Calculated properties

Ta3VMn2 (#123); r2SCAN meta-GGA; electronic density of states N(EF) with SO coupling 0.51 per eV per atom; E_coh (SOC) 5.70 eV atom⁻¹
cubic Laves phase ScIr2; r2SCAN meta-GGA; electronic density of states N(EF) with SO coupling 0.70 per eV per atom; E_coh (SOC) 6.42 eV atom⁻¹
Y6Sn5 (#72); r2SCAN meta-GGA; electronic density of states N(EF) with SO coupling 0.57 per eV per atom
AcAg2Ge2 (I4/mmm); r2SCAN meta-GGA; electronic density of states N(EF) with SO coupling 0.25 per eV per atom